Formula & Symmetry & Functional & Result \\
\hline
YRh2B2C & Fmmm & r2SCAN meta-GGA & cell volume 293.8 Å³; number of atoms in the cell 24; volume per atom 12.24 Å³ \\
SnTi3C2Se2 & P3m1 & r2SCAN meta-GGA & cell volume (8 atoms) 125.0 Å³ \\
cubic perovskite barium lead oxide & - & GGA-PBE & cell volume 82.26 Å³; number of atoms in the cell 5 \\
CuIn2GeO6 & P-6m2 & GGA-PBEsol & cell volume (Z = 1) 117.0 Å³; volume per atom 11.70 Å³ \\
LiAg3TiSe4 & P-43m & SevenNet-l3i5+D3(BJ) (machine-learned potential) & cell volume (Z = 1) 219.7 Å³; volume per atom 24.41 Å³ \\
Ag2AlBSe4 & I-4 & DFT-LDA & cell volume 330.2 Å³; number of formula units Z 2; volume per atom 20.64 Å³ \\
ThTc2Si2 & I4/mmm & r2SCAN meta-GGA & cell volume (10 atoms) 177.9 Å³ \\
CdSc2Ag & P4/mmm & HSE06 hybrid DFT & cell volume (4 atoms) 84.50 Å³ \\
MnAu2 & I4/mmm & GGA-PBEsol & cell volume 96.06 Å³; number of formula units Z 2; volume per atom 16.01 Å³ \\
Fe4Co5 & I4/mmm & MEAM (force field) & cell volume 206.9 Å³; number of atoms in the cell 18 \\
MgNiSiO4 & Imma & HSE06 hybrid DFT & cell volume (28 atoms) 260.7 Å³ \\
anti-CdI2-type ditantalum carbide & - & r2SCAN meta-GGA & cell volume (3 atoms) 41.40 Å³ \\
Ti2Co3Al2 & R3m & GGA-PBEsol & cell volume (hexagonal axes, Z = 3) 273.7 Å³; volume per atom 13.03 Å³ \\
Pb3Si5 & P3m1 & DFT-LDA & cell volume 200.1 Å³; number of atoms in the cell 8 \\
Dy2AlGe2 & P4/mbm & r2SCAN meta-GGA & cell volume (10 atoms) 208.2 Å³ \\
VMoPt14 & Imm2 & r2SCAN meta-GGA & cell volume (32 atoms) 485.4 Å³; volume per atom 15.17 Å³ \\